formula; space group; theory; result
hexagonal LiAuSn; P6_3/mmc; r2SCAN; "conventional cell volume 115.9 Å³; number of formula units Z 2; volume per atom 19.32 Å³"
orthorhombic K3Cr2Co2O8; Pmmn; PBE+U; conventional cell volume (30 atoms) 374.4 Å³
hexagonal RuAl3; P6_3/mmc; PBEsol; conventional cell volume (Z = 2) 121.9 Å³
rhombohedral YGaCO; R-3m; LDA; "conventional cell volume (hexagonal axes) 314.6 Å³; number of atoms in the cell 24"
triclinic C12H14ClN3; P-1; r²SCAN+rVV10; "conventional cell volume (Z = 2) 553.8 Å³; volume per atom 9.230 Å³"
trigonal BaMg2CoH7; P3m1; r²SCAN+rVV10; conventional cell volume (Z = 1) 121.8 Å³
hexagonal hafnium diboride; -; r²SCAN+rVV10; conventional cell volume (3 atoms) 29.49 Å³
scheelite-type lutetium orthovanadate; -; r²SCAN+D3(BJ)-ATM; conventional cell volume (Z = 4) 269.7 Å³
monoclinic beryllium phosphorus nitride; P2_1/m; PBE; "conventional cell volume 134.3 Å³; number of formula units Z 2"
Hf2Zr4PtAu3Ni2Al6; Cm; HSEsol; "conventional cell volume 612.9 Å³; number of formula units Z 2"
Cu4Co2SiGeO10; Cm; PET-OMat-S (machine-learned potential); "conventional cell volume 433.0 Å³; number of formula units Z 2"
rhombohedral Cd3HgTe4; R3m; r2SCAN; "conventional cell volume (hexagonal axes) 847.5 Å³; number of formula units Z 3; volume per atom 35.31 Å³"
orthorhombic Bi2ZrO5; Cmc2_1; PET-OMat-S (machine-learned potential); conventional cell volume (Z = 4) 554.4 Å³
RbICl2; P63/mmc; r2SCAN; conventional cell volume (Z = 2) 376.5 Å³
monoclinic thallium triborate; C2/c; r²SCAN+rVV10; "conventional cell volume 764.6 Å³; number of formula units Z 8"
orthorhombic PbGeSi2O8; Immm; WC; "conventional cell volume 238.4 Å³; number of formula units Z 2; volume per atom 9.933 Å³"
V3Sb(PO4)4; Pm; r²SCAN+U; "conventional cell volume (Z = 1) 298.3 Å³; volume per atom 12.43 Å³"
monoclinic Pd2PtP4S2; P2_1/c; r²SCAN+rVV10; conventional cell volume (Z = 2) 319.0 Å³
rhombohedral Na4Ho3TmSe8; R-3m; r²SCAN+rVV10; "conventional cell volume (hexagonal axes, 48 atoms) 1184 Å³; volume per atom 24.67 Å³"
orthorhombic TaW; Cmm2; PET-MAD-S 1.6 (machine-learned potential); conventional cell volume (Z = 6) 202.8 Å³
Fr2MnI4; P21/m; r²SCAN+U+rVV10; "conventional cell volume (14 atoms) 669.2 Å³; volume per atom 47.80 Å³"
monoclinic WOSCl; C2; r2SCAN; "conventional cell volume (Z = 4) 325.4 Å³; volume per atom 20.34 Å³"
cubic CsVCl6; F-43m; PBEsol; "conventional cell volume 1013 Å³; number of formula units Z 4; volume per atom 31.66 Å³"
monoclinic AlB3N2P2; Cm; r2SCAN; conventional cell volume (16 atoms) 161.4 Å³